Computed values

| formula | space group | method | result |
|---|---|---|---|
| tetragonal ordered Mg$_{0.75}$Cd$_{0.25}$S | No. 115 | LDA | volume of the unit cell (8 atoms) 182.4 Å³; volume per atom 22.80 Å³ |
| orthorhombic InZnBiS$_4$ | No. 74 | r2SCAN | volume of the conventional unit cell (Z = 4) 651.8 Å³ |
| trigonal Hg$_7$MgO$_8$ | No. 156 | r2SCAN | unit cell volume 267.0 Å³; number of formula units Z 1 |
| SrPb(CN2)Cl2 | Cm | r2SCAN | cell volume (14 atoms) 299.2 Å³ |
| triclinic ScLaSr$_3$N$_4$ | No. 2 | r2SCAN+rVV10 | volume of the conventional unit cell (36 atoms) 691.6 Å³; volume per atom 19.21 Å³ |
| monoclinic Zr$_2$HfS$_3$Te$_3$ | No. 8 | HSE06+D3(BJ) | cell volume V 449.1 Å³; number of formula units Z 2 |
| rhombohedral Ga$_2$SeS | No. 160 | PBE+D3(BJ) | unit cell volume (hexagonal axes) 549.2 Å³; number of formula units Z 6 |
| PbHfO3 | R3c | r2SCAN | unit cell volume (hexagonal axes, Z = 6) 427.5 Å³ |
| trigonal Pb$_2$K$_2$Ge$_2$O$_7$ | No. 147 | r2SCAN | cell volume V 229.4 Å³; number of formula units Z 1 |
| tetragonal PtRh | No. 123 | r2SCAN | conventional cell volume (2 atoms) 29.00 Å³ |
| triclinic Ba$_4$Mn$_4$P$_8$NO$_{27}$ | No. 1 | r2SCAN+U | unit cell volume 584.3 Å³; number of atoms in the cell 44 |
| monoclinic AgGeSeS$_2$ | No. 12 | r2SCAN+D3(BJ) | unit cell volume 460.3 Å³; number of formula units Z 4; volume per atom 23.02 Å³ |